Simulation summary

BaNb2V2O11 [R-3m] | r²SCAN | average high-frequency dielectric constant ε_∞: 4.43
HgZn3SSe3 [Pm] | MACE-MPA-0 (machine-learned potential) | formation energy from the elements: -0.58 eV atom⁻¹
BaCoZnGa2 [P4/mmm] | r²SCAN | reflectance at 450 nm: 52 % | reflectance at 550 nm: 53 % | reflectance at 633 nm: 52 % | reflectance at 650 nm: 52 %
OsI2F2 [Cmmm] | r2SCAN+rVV10 | number of electrons in occupied 5d states per Os atom: 6.1 | Os 5d-band center vs. VBM (occupied states): -3.28 eV | number of electrons in occupied 5p states per I atom: 4.9 | I 5p-band center vs. VBM (occupied states): -2.94 eV | number of electrons in occupied 2p states per F atom: 5.5 | F 2p-band center vs. VBM (occupied states): -5.06 eV
GaAuAg [P-6m2] | r²SCAN | Ag quadrupolar asymmetry parameter η_Q: 0.00 | EFG tensor eigenvalue V_zz for Ga: 8.23 ×10²¹ V/m² | Ga quadrupolar asymmetry parameter η_Q: 0.00 | absolute value of the nuclear quadrupole coupling constant of gallium: 34.0 MHz | highest ν_NQR(Ga): 17.0 MHz
Al2CuNi [P-6m2] | MACE-MPA-0 (machine-learned potential) | softest optical mode frequency at q = 0 (negative if unstable): 108.8 cm-1
In2Ni9Zr [R-3m] | r²SCAN | Fermi-level density of states: 0.81 per eV per atom
WY3B7 [Cmcm], p-type conduction | r2SCAN with spin–orbit coupling (remark: The undoped crystal's own electrons and holes change the coefficient by 10 μV/K or more up to 10²¹ per cm³ at 300 K, up to 10²¹ at 600 K and up to 10²¹ at 900 K, and the second set's often at heavier doping and lower temperature too. Those values, of which some even have their sign reversed, hang on the overlap, and on giving electrons and holes the same relaxation time. r2SCAN can close a real gap. HSE06 gives these bands no gap) | thermopower at 900 K for a doping level of 1e+18 cm⁻³: -6 μV K⁻¹ | thermopower at 900 K for a doping level of 1e+19 cm⁻³: -6 μV K⁻¹ | thermopower at 900 K for a doping level of 1e+20 cm⁻³: -3 μV K⁻¹ | thermopower at 900 K for a doping level of 1e+21 cm⁻³: 23 μV K⁻¹
CoMnCrGe [F-43m] | r2SCAN with spin–orbit coupling | orbital moment μ_L of Cr for spins parallel to the a axis: -0.007 μB | orbital moment μ_L of Mn for spins parallel to the a axis: 0.009 μB | orbital moment μ_L of Co for spins parallel to the a axis: 0.042 μB
Bi2Cu2O2TeSe [P4mm] | r²SCAN | density of states effective mass for electrons: 0.41 m₀ | N_c at 300 K: 6.7e+18 cm^-3 | energy difference between the first and second conduction bands: 0.58 eV | hole effective mass: 0.56 m₀ | valence-band density-of-states effective mass: 4.1 m₀ | effective density of states at the valence band edge at 300 K: 2.1e+20 cm^-3
Co6Ni2AgAl6 [Fmmm] | PBEsol | calculated energy gap: 0.00 eV
MoLaBa2O6 [C2/m], (31-1) slab, top layer O, then O and O | r2SCAN+U | specific surface energy: 0.75 J m⁻²